tetragonal Pt$_4$Cu$_3$Al in I4/mmm
functional: DFT (r2SCAN)
density of electronic states at ε$_F$: 0.37 per eV per atom

tetragonal YPd$_4$In$_6$ in I$\bar{4}$2m
functional: DFT (r2SCAN)
density of electronic states at ε$_F$: 0.33 per eV per atom

tetragonal BaNi$_2$SbAs in P4/nmm
functional: DFT (r2SCAN)
density of electronic states at ε$_F$: 0.67 per eV per atom

Sc6CoTe2 in P-62m
functional: DFT (r2SCAN)
density of electronic states at ε$_F$: 0.68 per eV per atom

tetragonal Ba$_2$SrCu$_3$O$_6$ in P4/mmm
functional: r2SCAN+U
density of electronic states at ε$_F$: 0.39 per eV per atom

Ni2Pt in Pm
functional: DFT (r2SCAN)
density of electronic states at ε$_F$: 1.11 per eV per atom

tetragonal NbGa$_2$Al in I4/mmm
functional: DFT (r2SCAN)
density of electronic states at ε$_F$: 0.14 per eV per atom

YPd14Au in P4/mmm
functional: DFT (r2SCAN)
density of electronic states at ε$_F$: 1.31 per eV per atom

CuAgAl2 in Cmcm
functional: DFT (r2SCAN)
density of electronic states at ε$_F$: 0.27 per eV per atom

rhombohedral Au$_2$GeBi in R$\bar{3}$m
functional: DFT (r2SCAN)
density of electronic states at ε$_F$: 0.41 per eV per atom

cubic Sr$_2$Ca$_6$Pt in Fm$\bar{3}$m
functional: DFT (r2SCAN)
density of electronic states at ε$_F$: 0.57 per eV per atom

tetragonal Ca$_2$VPt$_7$P$_3$ in I$\bar{4}$m2
functional: DFT (r2SCAN)
density of electronic states at ε$_F$: 0.39 per eV per atom

triclinic Pt$_5$Cu$_3$ in P1
functional: DFT (r2SCAN)
density of electronic states at ε$_F$: 0.88 per eV per atom

Sr2PdPt in P21/m
functional: DFT (r2SCAN)
density of electronic states at ε$_F$: 0.18 per eV per atom

Hf6C5 in C2/m
functional: DFT (r2SCAN)
density of electronic states at ε$_F$: 0.21 per eV per atom

monoclinic Y$_8$C$_3$As$_2$ in C2/m
functional: DFT (r2SCAN)
density of electronic states at ε$_F$: 0.47 per eV per atom

tetragonal Ti$_2$Pt$_9$Sb in P4/mmm
functional: DFT (r2SCAN)
density of electronic states at ε$_F$: 0.59 per eV per atom

orthorhombic Pd$_2$Pt$_2$P in Ccc2
functional: DFT (r2SCAN)
density of electronic states at ε$_F$: 0.55 per eV per atom

monoclinic Ag$_2$InGa$_6$ in C2/m
functional: DFT (r2SCAN)
density of electronic states at ε$_F$: 0.33 per eV per atom

monoclinic Ba$_3$MgAg$_3$ in C2/m
functional: DFT (r2SCAN)
density of electronic states at ε$_F$: 0.66 per eV per atom

monoclinic Pt$_4$ZnSi$_3$ in Pm
functional: DFT (r2SCAN)
density of electronic states at ε$_F$: 0.21 per eV per atom

rhombohedral Ca$_3$SbO$_6$ in R$\bar{3}$
functional: DFT (r2SCAN)
density of electronic states at ε$_F$: 0.69 per eV per atom

tetragonal MoFeRh$_2$ in I4/mmm
functional: DFT (r2SCAN)
density of electronic states at ε$_F$: 0.65 per eV per atom

NbV2 in Fd-3m
functional: DFT (r2SCAN)
density of electronic states at ε$_F$: 1.80 per eV per atom

SrCa2GeO in P4/mmm
functional: DFT (r2SCAN)
density of electronic states at ε$_F$: 0.005 per eV per atom

orthorhombic Ca$_2$Ag$_3$In$_5$ in Cmc2$_1$
functional: DFT (r2SCAN)
density of electronic states at ε$_F$: 0.36 per eV per atom

Tl2PuSnSe4 in P2/m
functional: r2SCAN+rVV10
density of electronic states at ε$_F$: 0.40 per eV per atom

hexagonal HfTi$_4$Sn in P6/mmm
functional: DFT (r2SCAN)
density of electronic states at ε$_F$: 0.34 per eV per atom

Fe4Ni7Pd in P-1
functional: DFT (r2SCAN)
density of electronic states at ε$_F$: 0.72 per eV per atom

monoclinic Y$_8$In$_2$Ga in C2/m
functional: DFT (r2SCAN)
density of electronic states at ε$_F$: 0.89 per eV per atom

tetragonal NbWMo$_{14}$ in P4/mmm
functional: DFT (r2SCAN)
density of electronic states at ε$_F$: 0.45 per eV per atom